First-principles data

We ran r2SCAN on orthorhombic palladium diselenide and found that its volume of the unit cell (Z = 4) is 277.1 Å³ and its volume per atom is 23.09 Å³. We ran HSE06 on Sr2STe (P4/mmm) and found that its volume of the conventional unit cell is 131.5 Å³ and its number of atoms in the cell is 4. When AlN (aluminum nitride) is calculated with LDA, the unit cell volume is 40.84 Å³, the number of formula units Z is 2 and the volume per atom is 10.21 Å³. When Nb9W (P21/m) is calculated with r2SCAN, the cell volume (Z = 2) is 355.2 Å³ and the volume per atom is 17.76 Å³. When Ga2AlNSb2 (Imm2) is calculated with PBEsol, the cell volume is 251.4 Å³ and the number of atoms in the cell is 12. We ran PBEsol on InGaAlVAs4 (Pm) and found that its volume of the unit cell is 191.2 Å³ and its number of formula units Z is 1. When InSc2N3 (Immm) is calculated with PBEsol, the unit-cell volume is 140.0 Å³ and the number of atoms in the cell is 12. We ran MACE-MPA-0 (machine-learned potential) on K2BiAsSnS6 (P3) and found that its unit cell volume is 305.3 Å³ and its number of formula units Z is 1.